Calculated properties

Calculations on tetragonal BaMg$_{2}$Ge$_{2}$ (P4/nmm) with r2SCAN yield a worst-axis resistivity scaling figure of merit ρ$_{0}$ × λ of 586 ×10⁻¹⁶ Ω m². With r2SCAN, we obtain for tetragonal ScTiAu$_{4}$ (P4/mmm) a worst-axis resistivity scaling figure of merit ρ$_{0}$ × λ of 132 ×10⁻¹⁶ Ω m². Calculations on monoclinic Ni$_{2}$FeTe$_{6}$ (C2/m) with r2SCAN+rVV10 yield a worst-axis resistivity scaling figure of merit ρ$_{0}$ × λ of 39.2 ×10⁻¹⁶ Ω m². Calculations on Mg2NiRh2PdZn2 (P-4m2) with r2SCAN yield a worst-axis resistivity scaling figure of merit ρ$_{0}$ × λ of 14.4 ×10⁻¹⁶ Ω m². With r2SCAN, we obtain for tetragonal CaNi$_{4}$As$_{3}$ (P4/mmm) a worst-axis resistivity scaling figure of merit ρ$_{0}$ × λ of 13.9 ×10⁻¹⁶ Ω m². With r2SCAN, we obtain for tetragonal YRh$_{4}$Al$_{8}$ (I4/mmm) a worst-axis resistivity scaling figure of merit ρ$_{0}$ × λ of 19.5 ×10⁻¹⁶ Ω m². Calculations on tetragonal Mg$_{5}$NiPd$_{2}$In$_{2}$ (P4/mbm) with r2SCAN yield a worst-axis resistivity scaling figure of merit ρ$_{0}$ × λ of 15.6 ×10⁻¹⁶ Ω m². Calculations on tetragonal Sn$_{5}$SbSe$_{4}$ (I4/m) with r2SCAN+rVV10 yield a worst-axis resistivity scaling figure of merit ρ$_{0}$ × λ of 33.3 ×10⁻¹⁶ Ω m². With r2SCAN, we obtain for tetragonal Mg$_{2}$Pd$_{9}$Sn (I4mm) a worst-axis resistivity scaling figure of merit ρ$_{0}$ × λ of 18.6 ×10⁻¹⁶ Ω m². Calculations on monoclinic Sc$_{4}$AsSe$_{2}$S (P2/m) with r2SCAN yield a worst-axis resistivity scaling figure of merit ρ$_{0}$ × λ of 23.0 ×10⁻¹⁶ Ω m². Calculations on TiVMn2As4 (P2/m) with r2SCAN yield a worst-axis resistivity scaling figure of merit ρ$_{0}$ × λ of 24.2 ×10⁻¹⁶ Ω m² and a degree of transport spin polarisation of -23 %. With r2SCAN, we obtain for Sc8Mg (Fmmm) a worst-axis resistivity scaling figure of merit ρ$_{0}$ × λ of 49.2 ×10⁻¹⁶ Ω m² and a degree of transport spin polarisation of 6 %. Calculations on orthorhombic YRhB$_{4}$ (Pbam) with r2SCAN yield a worst-axis resistivity scaling figure of merit ρ$_{0}$ × λ of 36.1 ×10⁻¹⁶ Ω m². With r2SCAN, we obtain for monoclinic LaMg$_{11}$Al (C2/m) a worst-axis resistivity scaling figure of merit ρ$_{0}$ × λ of 25.8 ×10⁻¹⁶ Ω m². With r2SCAN, we obtain for tetragonal TbCoGa$_{5}$ (P4/mmm) a worst-axis resistivity scaling figure of merit ρ$_{0}$ × λ of 28.2 ×10⁻¹⁶ Ω m². With r2SCAN, we obtain for tetragonal Cu$_{8}$Sb (I4/mmm) a worst-axis resistivity scaling figure of merit ρ$_{0}$ × λ of 9.81 ×10⁻¹⁶ Ω m².